DFT results

formula & space group & functional & K$_0$ [GPa] \\
\hline
Au$_{12}$Ge & Im-3, cubic & DFT-r2SCAN & 139 \\